First-principles data

We ran r2SCAN on Fe5Co6Al intermetallic (Immm) and found that its magnetic moment on the aluminum atom is -0.09 μ_B.
We ran r²SCAN+rVV10 on the (0001) Cs3LaS6SnTh surface (P6_322) and found that its γ_surf is 0.48 J m⁻².
We ran r²SCAN+D3(BJ) on Hf3SSe5 (P31m) and found that its formation energy per atom is -1.61 eV per atom.
We ran r²SCAN+rVV10 on C7H7IN2O (C2/c) and found that its formation energy per atom is -0.09 eV per atom.